Simulation summary

tetragonal GdYCr₂O₈ [I4̄m2, no. 119] / r2SCAN+U / CBM effective mass: 5.30 m_e
In2Si2O7 [C2/m] / r2SCAN meta-GGA / CBM effective mass: 0.39 m_e
Li6CdI8 [Fm-3m] / r2SCAN+rVV10 / CBM effective mass: 0.38 m_e
Rb3TlTe2 [Ibam] / r2SCAN+rVV10 / CBM effective mass: 1.00 m_e
rhombohedral BiFeO₃, +3.6% shear, axes [0001] and [112̄0] / HSE06 hybrid DFT / CBM effective mass: 2.05 m_e
tetragonal CaAl₂Te₄ [P4/nbm, no. 125] / HSE03 / CBM effective mass: 0.25 m_e
triclinic Li₂Mo₃S₄ [P1, no. 1] / r2SCAN meta-GGA / CBM effective mass: 1.30 m_e
BaSrMgAsP [Cmc21] / r2SCAN+rVV10 / CBM effective mass: 0.51 m_e
monoclinic MgCdZn₂SeS₃ [Cm, no. 8] / r2SCAN+D3(BJ)-ATM / CBM effective mass: 0.20 m_e
trigonal BaNbSbO₆ [P312, no. 149] / r2SCAN meta-GGA / CBM effective mass: 0.71 m_e
InGaBP3 [P3m1] / mTASK / CBM effective mass: 0.20 m_e
ZnCo2O4 [Fd-3m] / r2SCAN+U / CBM effective mass: 0.96 m_e
trigonal SrPdCr₂O₈ [P3̄, no. 147] / r2SCAN meta-GGA / CBM effective mass: 4.70 m_e
(H3O)Al(H5O2)F5·2H2O [Pc] / r2SCAN+rVV10 / CBM effective mass: 0.54 m_e
Rb3Sr2UO6 [C2/m] / r2SCAN+U / CBM effective mass: 2.40 m_e
cubic Sr₁₀Al₂ClF₂₅ [Fd3̄m, no. 227] / r2SCAN meta-GGA / CBM effective mass: 0.51 m_e